{"formula": "CeVOSe2", "sg": "C2/m, No. 12", "xc": "DFT-r2SCAN", "site moments (Ce) [μB]": 0.75}
{"formula": "TaNbCo3Cu", "sg": "R3m", "case": "+3% biaxial strain in the (0001) plane", "xc": "SG4", "lowest optical phonon at the zone centre (negative if imaginary) [cm⁻¹]": -78.16}
{"formula": "InAl4Sb5", "sg": "Imm2, No. 44", "case": "Pm atom occupying an In lattice site", "xc": "DFT-HSE06", "remark": "4f levels left out", "transition level above valence band (0/-1) [eV]": 1.58, "transition level below conduction band (0/-1) [eV]": 0.03}
{"formula": "CdV2(P2O7)2", "sg": "P-1, No. 2", "xc": "r2SCAN+U", "hole mass (at 17° from [1−1−1]) [m_e]": 3.9, "hole mass (at 24° from the normal to the ac plane) [m_e]": 5.9, "hole mass (at 25° from a) [m_e]": 8.7}